Within r²SCAN+rVV10, Zr3Tc2In in #164 is found to have a conventional cell volume of 113.1 Å³, a number of formula units Z of 1 and a volume per atom of 18.85 Å³. Within PET-MAD-S 1.6 (machine-learned potential), TaNbAsP in #8 is found to have a volume of the conventional unit cell of 266.7 Å³ and a number of formula units Z of 4. Within HSE, TiCuPtAl in #216 is found to have a volume of the unit cell (16 atoms) of 228.3 Å³ and a volume per atom of 14.27 Å³. Within r²SCAN+rVV10, Sb2TeSe3 in P21/m is found to have a volume of the unit cell of 350.0 Å³ and a number of formula units Z of 2.